DFT results

[DFT-r2SCAN] BaAuGe (space group P63/mmc): E_hull = 35 meV atom⁻¹, E_coh per atom = 3.84 eV/atom, DOS(EF) = 0.77 per eV per atom, bare Sommerfeld coefficient = 5.46 mJ/(mol K²), calculated density = 7.98 g/cm3, formation enthalpy with spin-orbit coupling = -0.735 eV/atom
[DFT-r2SCAN] tetragonal ZrTiPd (space group I4mm, no. 107): E_hull = 24 meV atom⁻¹, E_coh per atom = 5.27 eV/atom, DOS(EF) = 0.80 per eV per atom, bare Sommerfeld coefficient = 5.64 mJ/(mol K²), calculated density = 7.55 g/cm3